According to HSE06, Cd2Li2CsCl7 in I4/mmm, no. 139 has a calculated electronic band gap of 3.91 eV.
According to r2SCAN, IrZnSr3O6 in C2/c, no. 15 has a Curie temperature of 25 K, a mean-field ordering temperature of 40 K, a Curie–Weiss θ of 40 K, a magnon bandwidth of 38 meV, a magnon stiffness of 81 meV Å² and an exchange stiffness constant of 0.22 pJ/m.